O₈Si₃Sn [C2] by LDA → unit-cell volume (24 atoms) 344.6 Å³
fluorite-type AuGa₂ by PBEsol → unit cell volume 228.0 Å³, number of atoms in the cell 12